Calculated properties

Calculations on electron carriers in Sm(OH)₂Cl (No. 62) with r2SCAN + spin-orbit coupling yield a Seebeck coefficient (1e+18 cm⁻³ doping, 900 K) of -647 μV/K, a Seebeck coefficient (1e+19 cm⁻³ doping, 900 K) of -449 μV/K, a Seebeck coefficient (1e+20 cm⁻³ doping, 900 K) of -256 μV/K and a Seebeck coefficient (1e+21 cm⁻³ doping, 900 K) of -98 μV/K.